Calculated properties

| compound | space group | functional | remark | result |
|---|---|---|---|---|
| hexagonal Bi₃GaAg₃Sc | P6₃/mmc | r²SCAN+rVV10 | - | cell volume 382.6 Å³; number of atoms in the cell 16 |
| tetragonal ZnNa₂SiSe₄ | I-42m | PET-MAD-S 1.6 (machine-learned potential) | - | cell volume (16 atoms) 418.2 Å³; volume per atom 26.14 Å³ |
| rhombohedral SiGe | R-3m | GGA-PBEsol | - | unit cell volume (hexagonal axes) 257.8 Å³; number of formula units Z 6 |
| monoclinic Ta₅Hf₂N₇ | C2/m | PET-OMAD-S (machine-learned potential) | - | unit cell volume (Z = 2) 299.7 Å³; volume per atom 10.70 Å³ |
| tetragonal WO₃ | P4/ncc | MACE-MPA-0 (machine-learned potential) | - | unit-cell volume 229.7 Å³; number of atoms in the cell 16 |
| orthorhombic GaLa₂P | Cmcm | r²SCANh | - | conventional cell volume (Z = 4) 458.4 Å³ |
| Li2BeF4 | R-3 | PET-MAD (a learned potential that was trained on r²SCAN), at its own relaxed structure and not DFT's | - | volume of the conventional unit cell (hexagonal axes, 126 atoms) 1352 Å³ |
| rhombohedral InCuSe₂ | R3m | r²SCAN | - | cell volume (hexagonal axes) 294.7 Å³; number of formula units Z 3 |
| trigonal ScInN₂ | P3m1 | N12 | - | unit-cell volume 220.2 Å³; number of formula units Z 4 |
| orthorhombic RuY₂Si | Amm2 | rev-vdW-DF2 | - | volume of the unit cell (8 atoms) 173.1 Å³ |
| tetragonal AgIr₈ | I4/mmm | GGA-PBEsol | - | cell volume (18 atoms) 264.6 Å³ |
| monoclinic AlGa₂BAs₄ | Cm | HSE06 | - | volume of the unit cell (16 atoms) 325.9 Å³; volume per atom 20.37 Å³ |
| Sn3Ge12Pb | P3m1 | BLYP | - | unit cell volume (Z = 1) 475.1 Å³ |
| monoclinic In₄AsSb₂P | Pm | GGA-PBE | - | cell volume 257.3 Å³; number of atoms in the cell 8 |
| orthorhombic ICl | Cmcm | optB86b-vdW | doubtful: it relaxed to a cell whose proportions differ from the given one's by over 8% | unit cell volume (8 atoms) 267.6 Å³ |
| orthorhombic GaAl₃N₂As₂ | Cmm2 | PET-OMat-S (machine-learned potential) | - | volume of the conventional unit cell 261.0 Å³; number of formula units Z 2; volume per atom 16.31 Å³ |